DFT results

Sc3InCN (P-3m1, trigonal) by r²SCAN -> elastic shear modulus 62.1 GPa, E 155 GPa, Poisson's coefficient ν 0.25, density 4.77 g/cm³, bulk modulus −V(∂P/∂V) 103 GPa, universal anisotropy index (5G_V/G_R + K_V/K_R − 6) 0.27
elpasolite Cs2NaScF6 by r²SCAN -> pressure derivative of the highest mode frequency 7.7 cm-1/GPa, Grüneisen parameter of the highest-frequency mode 0.66, smallest Gruneisen parameter of phonon modes at 50 cm-1 and above 0.48, modulus of volume elasticity 41 GPa
a-Ge32S68 by r2SCAN+D3 (remark: a learned potential made the glass) -> form. energy -0.266 eV per atom
Rb2AgRhH6 (P-3m1, trigonal), -1.5% isotropic strain within the (0001) plane by GGA-PBEsol -> computed min. direct gap 2.200 eV
MnC4N6 (P42/mnm) by r²SCAN -> density 1.70 g/cm³
SrMg2InGe (I4mm) by r²SCAN -> mean atomic volume 25.5 A^3/atom
ScRu2P2 (I4/mmm), (100) surface, 7.9 Å film by optB86b-vdW -> electronic density of states near the Fermi level (within about 0.2 eV) 0.531 states/eV per atom
ZnAu2F8 (P21/c, monoclinic), small electron polaron by r²SCAN -> stabilisation energy of the self-trapped state 0.80 eV, E_c − E_t 1.82 eV, lattice distortion energy 1.02 eV, hopping barrier 0.39 eV